Task: estimate the rev-vdW-DF2 result for Hg2IBr (space group I4mm).
Answer: ΔH$_f$ -0.31 eV/atom

Q: What does r²SCAN give for hexagonal IrLu$_2$SiTe (space group #194)?
A: The ΔH$_f$ is -1.24 eV/atom.

Q: What does r²SCAN give for Li9Cu5Si5 (space group R3m)?
A: The ΔH$_f$ is -0.26 eV/atom.

Task: estimate the PBE result for Pt2Mo-type Ni$_2$V (space group #71).
Answer: ΔH$_f$ -0.25 eV/atom

Task: estimate the optB86b-vdW result for monoclinic Sc$_4$PtTe$_5$ (space group #12).
Answer: ΔH$_f$ -1.04 eV/atom

Task: estimate the r²SCAN result for trigonal PtLa$_2$O$_2$ (space group #164).
Answer: ΔH$_f$ -2.78 eV/atom

Q: What does r2SCAN+rVV10 give for AlAcCl6 (space group P21/m)?
A: The ΔH$_f$ is -2.32 eV/atom.

Q: What does r²SCAN give for hexagonal Pt$_4$NiLa (space group #191)?
A: The ΔH$_f$ is -0.78 eV/atom.

Q: What does r²SCAN give for rhombohedral NiCuO$_2$ (space group #166)?
A: The ΔH$_f$ is -0.94 eV/atom.

Task: estimate the r2SCAN+rVV10 result for orthorhombic PdCs$_2$As$_2$ (space group #63).
Answer: ΔH$_f$ -0.66 eV/atom

Task: estimate the r²SCAN result for tetragonal SnAlAgSe$_4$ (space group #82).
Answer: ΔH$_f$ -0.60 eV/atom

Task: estimate the PBE result for rhombohedral Tm$_3$O$_3$ICl$_2$ (space group #148).
Answer: ΔH$_f$ -3.01 eV/atom

Task: estimate the r²SCAN result for Re8RuAl2Si3 (space group P4/mmm) (no spin).
Answer: ΔH$_f$ -0.32 eV/atom

Experimentally, RbClO3 (R3m) has a formation enthalpy of -392.4 kJ/mol (298 K).
Q: What does r2SCAN+rVV10 give for rhombohedral rubidium chlorate (space group #160)?
A: The ΔH$_f$ is -0.88 eV/atom.

Q: What does HSE06 give for Li2ZnB2O5 (space group Pna21)?
A: The ΔH$_f$ is -2.24 eV/atom.

Task: estimate the PET-OMat-S (machine-learned potential) result for trigonal MoTiTa (space group #156).
Answer: ΔH$_f$ -0.09 eV/atom